DFT results

With DFT (r2SCAN), we obtain for BaPtZn₂P (I4mm) a states at the Fermi level per eV per atom of its element (Ba 5d) of 0.36, a states at the Fermi level per eV per atom of its element (Pt 5d) of 0.22, a states at the Fermi level per eV per atom of its element (Zn 3d) of 0.009 and a states at the Fermi level per eV per atom of its element (P 3p) of 0.35. With r2SCAN with HSE06 band edges, we obtain for interstitial N in CaSiN2 (Pbca) (in the growth that favours it most) (remark: further charges may be stable) a formation energy with Fermi level at valence band top (charge -3) of 12.44 eV. With DFT (r2SCAN), we obtain for Na₂CdPt₂O₆ (C2/m) a distance to the next valence band of 0.31 eV. Calculations on Nd₃FeO₆ (Cmc2₁) with r2SCAN+U and HSE06 (remark: signs depend on the cell's orientation) yield a piezoelectric strain coefficient (d15) of 5.9 pC/N, a piezoelectric strain coefficient (d24) of 1.9 pC/N, a piezoelectric strain coefficient (d31) of -0.1 pC/N, a piezoelectric strain coefficient (d32) of -1.3 pC/N and a piezoelectric strain coefficient (d33) of 1.0 pC/N. Calculations on TlZnPO4 (P21) with DFT (r2SCAN) (remark: signs depend on the cell's orientation) yield a second-harmonic coefficient (d22) of 2.62 pm/V, a second-harmonic coefficient (d23) of -1.24 pm/V, a second-harmonic coefficient (d16) of -0.72 pm/V and a second-harmonic coefficient (d14) of 0.26 pm/V. With HSEsol, we obtain for Sb₃AsS₂Se₄ (Cm) a theoretical smallest direct gap of 0.650 eV. Calculations on Hf₂PdCu₃Al₂ (P3m1) with DFT (r2SCAN) yield a shear modulus of 77.3 GPa, a Young's modulus of 198 GPa, a Poisson ratio of 0.28, a density of 9.49 g/cm³, a hydrostatic bulk modulus of 150 GPa and a universal anisotropy index of 0.05. Calculations on BaZrO₃ (I4/mcm) with DFT (r2SCAN) yield an energy above hull of 0.0 meV/atom, a cohesive energy of 6.85 eV/atom and a density of 6.18 g/cm³. Experiment gives BaZrO3 (cubic perovskite, Pm-3m) a density of 6.24 g/cm³. Calculations on Cu₂ZnSiTe₃S (Cm) with DFT (r2SCAN) yield an elastic constant (C44) of 40.2 GPa, an elastic constant (C55) of 41.4 GPa, an elastic constant (C66) of 19.5 GPa, an elastic constant (C15) of -0.8 GPa, an elastic constant (C25) of -0.1 GPa and an elastic constant (C35) of -1.0 GPa. Calculations on CsKBi₂O₄ (C2) with DFT (PBEsol) yield a formation energy of -1.37 eV/atom. Calculations on Sn₃Ge₅ (P4̄m2) (-0.75% isotropic strain within the (110) plane) with DFT (r2SCAN) yield a lowest optical phonon at the zone centre (negative if imaginary) of 51.95 cm⁻¹. Calculations on LaNi₂Al (P6₃/mmc) with DFT (r2SCAN) yield a states at the Fermi level per eV per atom of its element (La 5d) of 0.74, a states at the Fermi level per eV per atom of its element (La 4f) of 0.094, a states at the Fermi level per eV per atom of its element (Ni 3d) of 0.47 and a states at the Fermi level per eV per atom of its element (Al 3p) of 0.59.